At the r²SCAN+rVV10 with HSE06 band edges level, Zn on the Se site in orthorhombic ordered Mg0.5Zn0.5Se (Pmn21) (site 2a at 0 0.43 0.13) shows a zero-phonon energy for electron capture at a centre of charge +2 of 1.60 eV, a lattice relaxation energy for electron capture by the +2 charge state of 0.66 eV, a mean phonon energy of the q → q − 1 electron-capture transition with q = +2 of 17 meV, a lower limit of the Huang-Rhys parameter for electron capture at q = +2 of 39.5, a classical barrier for electron capture by multiphonon emission at a center of charge +2 of 0.33 eV and an emission maximum assuming radiative electron capture by a center of charge +2 of 0.94 eV.

At the hybrid DFT (HSE06) level, interstitial H in Y6MoO12 (R-3) (remark: further charges may be stable) shows a ZPL for capture of a valence-band hole (initial charge state 0) of 2.92 eV, a lattice relaxation energy for hole capture by the 0 charge state of 1.10 eV, a ⟨ħω⟩ (h⁺ capture, initial q = 0) of 75 meV, a lower bound on the Huang–Rhys factor S for hole capture in charge state 0 of 14.7, a crossing-point barrier for nonradiative multiphonon hole capture by the center in charge state 0 of 0.75 eV and a PL peak position for radiative hole capture by the 0 charge state of 1.82 eV.